{"formula": "MnPd4", "sg": "I4/m", "xc": "PET-OMat-S (machine-learned potential)", "remark": "not the ground state", "unit cell volume (Z = 2) [Å³]": 152.1, "volume per atom [Å³]": 15.21}
{"formula": "monoclinic O6Si2Sn", "sg": "C2, #5", "xc": "DFT (PBEsol)", "unit cell volume [Å³]": 254.7, "number of formula units Z": 2}
{"formula": "Cs4Ge(P2Se6)2", "sg": "Pca21", "xc": "r2SCAN+D4", "cell volume V [Å³]": 2741, "number of atoms in the cell": 84}
{"formula": "orthorhombic ILa3P2", "sg": "Immm, #71", "xc": "r2SCAN+rVV10", "volume of the conventional unit cell (12 atoms) [Å³]": 353.2}
{"formula": "orthorhombic Cd5S4Te2Zn", "sg": "Pmm2, #25", "xc": "r2SCAN meta-GGA", "volume of the unit cell (12 atoms) [Å³]": 328.3}
{"formula": "orthorhombic CGe3Pb4", "sg": "Amm2, #38", "xc": "PET-OMat-S (machine-learned potential)", "unit cell volume (16 atoms) [Å³]": 475.6}
{"formula": "awaruite (FeNi3)", "xc": "rMS-RPBEl", "volume of the conventional unit cell (Z = 1) [Å³]": 43.37}
{"formula": "hexagonal BaBrHO", "sg": "P63mc, #186", "xc": "r2SCAN+D3(BJ)", "unit cell volume (Z = 2) [Å³]": 187.3}
{"formula": "tetragonal CuPt3", "sg": "I4/mmm, #139", "xc": "DFT-LDA", "unit-cell volume (8 atoms) [Å³]": 111.9}
{"formula": "tetragonal As2BaCoFe", "sg": "I-4m2, #119", "xc": "DFT (PBE)", "unit cell volume (10 atoms) [Å³]": 198.4}
{"formula": "triclinic Ba2Cd2O16S3Se", "sg": "P1, #1", "xc": "DFT (PBEsol)", "unit-cell volume (Z = 1) [Å³]": 327.8}
{"formula": "CaPbPt3O8", "sg": "R3m", "xc": "DFT (PBE)", "volume of the unit cell (hexagonal axes, Z = 3) [Å³]": 558.0}
{"formula": "TiW6Ga", "sg": "Amm2", "xc": "DFT (PBEsol)", "unit cell volume (Z = 2) [Å³]": 248.7}
{"formula": "Sr2AgB2S6", "sg": "C2/m", "xc": "r2SCAN meta-GGA", "unit cell volume [Å³]": 475.4, "number of formula units Z": 2}
{"formula": "rhombohedral ordered Si0.5Ge0.5", "sg": "R3m, #160", "xc": "DFT-LDA", "volume of the conventional unit cell (hexagonal axes, 42 atoms) [Å³]": 887.8}
{"formula": "tetragonal InIr2SiSr2", "sg": "P4mm, #99", "xc": "DFT (PBEsol)", "volume of the conventional unit cell (Z = 1) [Å³]": 141.8}
{"formula": "tetragonal CuLaNiP2", "sg": "I-4m2, #119", "xc": "DFT (PBEsol)", "unit cell volume [Å³]": 157.6, "number of atoms in the cell": 10}
{"formula": "MgZn3O4", "sg": "Amm2", "xc": "DFT (PBEsol)", "unit-cell volume (16 atoms) [Å³]": 198.3}
{"formula": "monoclinic ordered Cd0.75Mg0.125Zn0.125S", "sg": "Pm, #6", "xc": "DFT (PBEsol)", "cell volume V [Å³]": 380.7, "number of atoms in the cell": 16}
{"formula": "tetragonal HgIn3Sr", "sg": "I4mm, #107", "xc": "SevenNet-0 (machine-learned potential)", "unit-cell volume [Å³]": 292.7, "number of formula units Z": 2}
{"formula": "hexagonal In2RuZr6", "sg": "P-62m, #189", "xc": "SevenNet-l3i5 (machine-learned potential)", "unit cell volume [Å³]": 200.0, "number of formula units Z": 1, "volume per atom [Å³]": 22.23}
{"formula": "C6H8As2O4S", "sg": "P21/m", "xc": "rVV10", "volume of the conventional unit cell (42 atoms) [Å³]": 569.8}
{"formula": "rhombohedral CdHgTe2", "sg": "R3m, #160", "xc": "DFT (PBEsol)", "unit cell volume (hexagonal axes) [Å³]": 411.9, "number of formula units Z": 3}
{"formula": "Heusler GeMnRh2", "sg": "Fm-3m, #225", "xc": "BEEF-vdW", "volume of the conventional unit cell [Å³]": 227.0, "number of formula units Z": 4}
{"formula": "Ag5Li3", "sg": "P4/mmm", "xc": "PET-MAD-S 1.6 (machine-learned potential)", "volume of the unit cell [Å³]": 141.4, "number of formula units Z": 1, "volume per atom [Å³]": 17.67}
{"formula": "orthorhombic Bi2CdCsMgNa", "sg": "Pmm2, #25", "xc": "MACE-MPA-0 (machine-learned potential)", "cell volume V [Å³]": 223.5, "number of formula units Z": 1, "volume per atom [Å³]": 37.25}
{"formula": "tetragonal AuO6ScTi2", "sg": "I-42m, #121", "xc": "MACE-MPA-0 (machine-learned potential)", "volume of the conventional unit cell (Z = 2) [Å³]": 222.7}
{"formula": "tetragonal Ga2InN3", "sg": "I-4m2, #119", "xc": "PET-OMAD-S (machine-learned potential)", "volume of the conventional unit cell (12 atoms) [Å³]": 152.0, "volume per atom [Å³]": 12.66}
{"formula": "C6H4BrNO2Pb", "sg": "C2/c", "xc": "r2SCAN+rVV10", "volume of the unit cell [Å³]": 1534, "number of formula units Z": 8}
{"formula": "trigonal CdS4Se2Zn5", "sg": "P3m1, #156", "xc": "MS0", "remark": "doubtful: the cell isn't fully relaxed", "volume of the unit cell [Å³]": 259.8, "number of formula units Z": 1, "volume per atom [Å³]": 21.65}
{"formula": "trigonal AsBCaO5", "sg": "P3121, #152", "xc": "r2SCAN meta-GGA", "volume of the unit cell (24 atoms) [Å³]": 277.7, "volume per atom [Å³]": 11.57}
{"formula": "tetragonal ordered BaIn2.5AlGa0.5", "sg": "P-4m2, #115", "xc": "r2SCAN meta-GGA", "cell volume V (10 atoms) [Å³]": 273.9}